First-principles data

## rhombohedral FOSm, V_O center
DD-RSH-CAM results
remark: further charges may be stable; 4f levels left out
(2+/+) level relative to the valence band maximum: 5.32 eV
(2+/+) level's depth below the conduction band minimum: 2.67 eV
(+/0) level relative to the valence band maximum: 5.77 eV
(+/0) level's depth below the conduction band minimum: 2.23 eV
(0/-) level relative to the valence band maximum: 6.80 eV
(0/-) level's depth below the conduction band minimum: 1.20 eV

## NdEr3S6 (space group P21/m), Zr on Er's site, site 2e at 0.68 0.25 0.0
DFT-HSE06 results
remark: further charges may be stable; 4f levels left out
(+/0) level relative to the valence band maximum: 1.76 eV
(+/0) level's depth below the conduction band minimum: 0.04 eV